DFT results

According to r²SCAN+rVV10, RbV5Se8 (space group C2/m) has a unit-cell volume (Z = 2) of 590.2 Å³.
At the EAM (force field) level, ZrAuAl (space group Imma) shows a unit-cell volume (12 atoms) of 231.4 Å³ and a volume per atom of 19.28 Å³.
According to GGA-PBEsol, TiP-type HfAs has a unit-cell volume (Z = 4) of 154.9 Å³.
At the GGA-PBEsol level, La2Ni4AuSb3 (space group P-4m2) shows a unit-cell volume (10 atoms) of 192.0 Å³.
According to LDA, ordered HgGa1.5Al0.5In (space group Immm) has a unit-cell volume (16 atoms) of 327.7 Å³.
At the r²SCAN level, SrSn2 (space group P-3m1) shows a unit-cell volume of 99.33 Å³ and a number of atoms in the cell of 3.
At the GGA-PBE level, TaTi2C3 (space group Immm) shows a unit-cell volume of 126.8 Å³, a number of formula units Z of 2 and a volume per atom of 10.56 Å³.
At the HSE12s level, Ti4GaSn (space group C2/m) shows a unit-cell volume (12 atoms) of 204.3 Å³ and a volume per atom of 17.03 Å³.